Calculated properties

Q: What does r2SCAN meta-GGA give for V6PdSn [Pm-3]?
A: The total magnetic moment is 0.00 μB per formula unit.

Q: What does r2SCAN meta-GGA give for La6FeSn2 [Fm-3m]?
A: The total magnetic moment is 0.00 μB per formula unit.

Q: What does revPBE give for MnGeO4 [Cmmm] (remark: not the ground state)?
A: The total magnetic moment is 3.00 μB per formula unit.

Task: estimate the HSE06 hybrid DFT result for CaAlBO4 [I-4].
Answer: total magnetic moment 0.00 μB per formula unit

Task: estimate the DFT-LDA result for TiNbO4 [I-4m2].
Answer: total magnetic moment 0.00 μB per formula unit

Q: What does r2SCAN meta-GGA give for BaCo2Pb2 [I4/mmm] (remark: another spin order may be lower)?
A: The total magnetic moment is 2.91 μB per formula unit.

Task: estimate the r2SCAN+U result for NaGdTiO4 [Pbcm].
Answer: total magnetic moment 0.00 μB per formula unit

Q: What does WC give for Mn3Al [Fm-3m] (remark: not the ground state)?
A: The total magnetic moment is 2.51 μB per formula unit.

Task: estimate the DFT (PBEsol) result for VGe2O6 [C2/c].
Answer: total magnetic moment 1.00 μB per formula unit

Q: What does r2SCAN meta-GGA give for Ti5Fe3 [Im-3m]?
A: The total magnetic moment is 1.27 μB per formula unit.

Q: What does HSE06 hybrid DFT give for CaB3C2N [C2]?
A: The total magnetic moment is 0.00 μB per formula unit.

Q: What does r2SCAN meta-GGA give for Tl2PbTe2 [R-3m]?
A: The total magnetic moment is 0.00 μB per formula unit.

Task: estimate the r2SCANh result for Hf3ON3 [I-43m].
Answer: total magnetic moment 0.00 μB per formula unit

Task: estimate the r2SCAN+rVV10 result for RbTcCl5 [C2/c].
Answer: total magnetic moment 0.00 μB per formula unit

Q: What does r2SCAN meta-GGA give for VO [Cmcm]?
A: The total magnetic moment is 0.00 μB per formula unit.

Task: estimate the HSE06 hybrid DFT result for Cs2CdO2 [I4/mmm].
Answer: total magnetic moment 0.00 μB per formula unit